Simulation summary

Crystal  Space group  Case  Functional  Remark  net magnetization [μB per atom]
CuLaSb  P6₃/mmc, No. 194  -  r2SCAN  -  0.00
AlPtFeHf(110) slab  F4̄3m, No. 216  d_slab = 6.6 Å  mBEEF  doubtful  0.46